{"compound": "(110)-oriented half-Heusler LiMgN surface", "system": "7.0-Å-thick slab", "method": "r²SCAN+rVV10", "surface ionization potential [eV]": 4.30}
{"compound": "C8H17Cl4N3O4Sn", "space_group": "Ima2, No. 46", "method": "r²SCAN+rVV10", "atomic volume [Å3/atom]": 10.9}
{"compound": "intermetallic NiCuGa6", "space_group": "Cmmm, No. 65", "method": "r2SCAN", "Ni-site V_zz [×10²¹ V/m²]": -1.14, "asymmetry parameter η of the Ni EFG tensor": 0.49, "Ni NQCC (absolute value) [MHz]": 4.45, "position of the highest-frequency peak in the nickel NQR spectrum [MHz]": 2.31, "Cu-site V_zz [×10²¹ V/m²]": 1.53, "asymmetry parameter η of the Cu EFG tensor": 0.40}
{"compound": "W2Fe3Si (tungsten iron silicide)", "space_group": "P6_3/mmc, No. 194", "method": "r2SCAN", "total magnetic moment per atom [μ_B/atom]": 1.22}
{"compound": "Be2 S3 Te1 Zn2", "space_group": "Pm, No. 6", "method": "PBEsol", "static k value": 9.0}
{"compound": "YRh3Si2 (yttrium rhodium silicide)", "space_group": "Imma, No. 74", "method": "r²SCAN + spin-orbit coupling", "remark": "The undoped crystal's own electrons and holes change the coefficient by 10 μV/K or more up to 10²¹ per cm³ at 300 K, up to 10²¹ at 600 K and up to 10²¹ at 900 K, and the second set's often at heavier doping and lower temperature too. Those values hang on the overlap, and on giving electrons and holes the same relaxation time", "Seebeck coefficient α at 300 K without doping [μV K⁻¹]": 9, "Seebeck coefficient α at 600 K without doping [μV K⁻¹]": 14, "Seebeck coefficient α at 900 K without doping [μV K⁻¹]": 15}
{"compound": "CaMgSn", "space_group": "P4/nmm", "system": "at 300 K", "method": "r2SCAN", "phonon thermal conductivity [W m-1 K-1]": 4.4, "isotopically pure lattice thermal conductivity [W m-1 K-1]": 4.6, "lattice thermal conductivity of a polycrystal with 100 nm grains [W m-1 K-1]": 3.0, "lattice thermal diffusivity [mm²/s]": 3.0, "isochoric heat capacity per unit volume [MJ/(m³ K)]": 1.44, "heat-capacity-weighted anharmonic phonon linewidth as a percentage of frequency": 1.2}
{"compound": "Zr3N4 (zirconium nitride)", "space_group": "R-3m, No. 166", "method": "r2SCAN", "energy above hull (E_hull) [meV/atom]": 51, "cohesion energy [eV per atom]": 6.93, "theoretical density [g/cc]": 6.35, "measured": "Zr3N4 (cubic (c-Zr3N4), I-43d): density 7.15 g/cm³"}
{"compound": "YAgSi", "space_group": "P63mc", "method": "MS-PBEl", "formation enthalpy [eV per atom]": -0.58}
{"compound": "intermetallic V3CoRu2", "space_group": "P4/mmm, No. 123", "method": "r2SCAN", "average interband dielectric loss factor ε″ over the 800–2500 nm band": 40}
{"compound": "Zr5C3As2", "space_group": "R-3m", "system": "(10-11) surface, ending in Zr over C, As, Zr and Zr and, on the other side, ending in As over Zr, Zr, C, C and Zr", "method": "r2SCAN", "average surface formation energy [J m-2]": 1.88, "mean direction-averaged surface stress (tensile positive) [N/m]": 2.5}
{"compound": "CrNi2Rh3", "space_group": "Cmmm", "method": "r2SCAN", "shortest Cr–Rh distance [angstrom]": 2.56, "shortest Ni–Rh distance [angstrom]": 2.57}
{"compound": "NiRhSi", "space_group": "P4/nmm", "method": "r2SCAN", "Ni-site V_zz [×10²¹ V/m²]": 2.12, "asymmetry parameter η of the Ni EFG tensor": 0.00, "Ni NQCC (absolute value) [MHz]": 8.30, "position of the highest-frequency peak in the nickel NQR spectrum [MHz]": 4.15, "Rh-site V_zz [×10²¹ V/m²]": -5.45, "asymmetry parameter η of the Rh EFG tensor": 0.00}
{"compound": "LaAg4Zn8", "space_group": "C2/m", "system": "neutral Ag vacancy (site 1 of 2), 26-atom cell, from the pure elements", "method": "PET-OMat-S (machine-learned potential)", "ΔE_f [eV]": 0.58}
{"compound": "intermetallic LiScPt", "space_group": "Cmcm, No. 63", "method": "phonons alone in r²SCAN, at 300 K", "electron mean free path λ at 300 K (r2SCAN) [nm]": 6.3}
{"compound": "(210)-oriented Cd30 S8 Se24 Sn1 surface", "space_group": "P-43m, No. 215", "method": "r²SCAN+rVV10", "remark": "may be polar", "specific surface energy [J m-2]": 0.68}
{"compound": "Ti2N on InAlP2(001)", "method": "r²SCAN with HSE06 band edges", "remark": "this method failed its lab check", "electron injection barrier [eV]": 1.01, "hole injection barrier [eV]": 1.22}
{"compound": "SnGe2F6", "space_group": "C2/c", "system": "holes", "method": "HSE06 + spin-orbit coupling", "Seebeck coefficient at 300 K and a carrier concentration of 1e+18 cm⁻³ [μV K⁻¹]": 657, "Seebeck coefficient at 300 K and a carrier concentration of 1e+19 cm⁻³ [μV K⁻¹]": 459, "Seebeck coefficient at 300 K and a carrier concentration of 1e+20 cm⁻³ [μV K⁻¹]": 264, "Seebeck coefficient at 300 K and a carrier concentration of 1e+21 cm⁻³ [μV K⁻¹]": 88}
{"compound": "As1 Ge1 Hg1 Mg1 P3 Si1", "space_group": "P1, No. 1", "method": "r2SCAN", "atomic volume [Å3/atom]": 22.2}
{"compound": "Ca2Pt2P (calcium platinum phosphide)", "space_group": "C2/c, No. 15", "method": "r2SCAN", "elastic tensor component C11 [GPa]": 168, "elastic tensor component C12 [GPa]": 77.4, "elastic tensor component C13 [GPa]": 61.1, "elastic tensor component C22 [GPa]": 117, "elastic tensor component C23 [GPa]": 69.0, "elastic tensor component C33 [GPa]": 103}
{"compound": "zircon DyVO4", "method": "r2SCAN", "Fröhlich coupling constant α for electrons": 2.69, "polaron binding energy E_pol (electron) [meV]": 172, "polaron-renormalized electron effective mass [m0]": 2.0, "hole Fröhlich parameter α_h": 5.68, "effective LO phonon energy ħω_LO [meV]": 62}
{"compound": "Ca2Sb3 (calcium antimonide)", "space_group": "Pnna, No. 52", "method": "r²SCAN+rVV10", "mean Bader effective charge Q_B of Ca [e]": 1.40, "mean Bader effective charge Q_B of Sb [e]": -0.93}
{"compound": "Ba5 Se4 Te1", "space_group": "Immm, No. 71", "system": "temperature: 300 K", "method": "r²SCAN+rVV10", "frequency at which the normalised accumulated lattice thermal conductivity reaches 50% [cm^-1]": 47, "frequency at which the normalised accumulated lattice thermal conductivity reaches 90% [cm^-1]": 87}
{"compound": "Bi1 O1 S1", "space_group": "I4/mmm, No. 139", "method": "SevenNet-0 (machine-learned potential)", "bulk elastic modulus [GPa]": 84}